First-principles data

Task: estimate the r²SCAN+rVV10 result for orthorhombic MgSnO (No. 51).
Answer: heat of formation -1.92 eV/atom

Q: What does DFT-PBEsol give for tetragonal Sr₂RuN₂ (No. 139)?
A: The heat of formation is -0.53 eV/atom.

Q: What does DFT-r2SCAN give for triclinic CaHf₇O₁₅ (No. 1)?
A: The heat of formation is -3.71 eV/atom.

Task: estimate the DFT-r2SCAN result for MgPd14Ga (P4/mmm).
Answer: heat of formation -0.25 eV/atom

Q: What does DFT-r2SCAN give for EuHfGe2O7 (C2)?
A: The heat of formation is -2.66 eV/atom.

Q: What does DFT-r2SCAN give for orthorhombic WSi₃ (No. 57)?
A: The heat of formation is -0.09 eV/atom.

Q: What does PET-OMat-S (machine-learned potential) give for orthorhombic CsErCdSe₃ (No. 63)?
A: The heat of formation is -1.36 eV/atom.

Q: What does r²SCAN+U give for triclinic Ca₃Fe₂Re₂O₁₂ (No. 1)?
A: The heat of formation is -2.35 eV/atom.